DFT results

r2SCAN+rVV10 gives Sn3PbTe4 (Pm-3m) a magnetic moment of 0.00 μB per formula unit. DFT-r2SCAN predicts that ZrHfSc3CN4 (I4mm) has a magnetic moment of 0.00 μB per formula unit. DFT-r2SCAN predicts that TiZr2N3 (I4/mmm) has a magnetic moment of 0.00 μB per formula unit. DFT-r2SCAN gives PdLaRbO3 (C2/m) a magnetic moment of 0.00 μB per formula unit. DFT-PBE gives PtTm3 (Pm-3m) (remark: 4f moments left out) a magnetic moment of 0.00 μB per formula unit. DFT-HSE06 gives Ca6Eu (R-3) (remark: another spin order may be lower) a magnetic moment of 8.38 μB per formula unit. PBEsol+SOC predicts that AlAg5Mn (P4/mmm) has a magnetic moment of 0.00 μB per formula unit. r2SCAN+rVV10 gives Np2KS4 (P2/m) a magnetic moment of 7.0 μB per formula unit. LDA+U gives Ga2MnO4 (P-3m1) (remark: not the ground state) a magnetic moment of 4.87 μB per formula unit. DFT-r2SCAN predicts that CoPuC2 (Amm2) (remark: other calculations of this phase find no net moment) has a magnetic moment of 4.92 μB per formula unit. r2SCAN+U gives Mn3LiO6 (P1) a magnetic moment of 0.00 μB per formula unit. DFT-HSE06 gives NeSrTa2O6 (P4/mmm) a magnetic moment of 0.00 μB per formula unit.